Simulation summary

r2SCAN with HSE06's shift run on GeTeSe glass (atomic ratio Ge:Te:Se = 19:69:12) (remark: a learned potential made the glass) finished: n at 1550 nm = 4.165
r2SCAN with HSE06's shift run on SiTeSe glass (atomic ratio Si:Te:Se = 12:82:6) (remark: a learned potential made the glass) finished: n at 1550 nm = 4.204
r2SCAN with HSE06's shift run on GaGeSbTe glass (atomic ratio Ga:Ge:Sb:Te = 8:13:48:31) (remark: a learned potential made the glass) finished: n at 1550 nm = 5.349
r2SCAN with HSE06's shift run on AsSeS glass (atomic ratio As:Se:S = 19:37:44) (remark: a learned potential made the glass) finished: n at 1550 nm = 2.448
r2SCAN with HSE06's shift run on GeTe glass (atomic ratio Ge:Te = 16:84) (remark: a learned potential made the glass) finished: n at 1550 nm = 4.451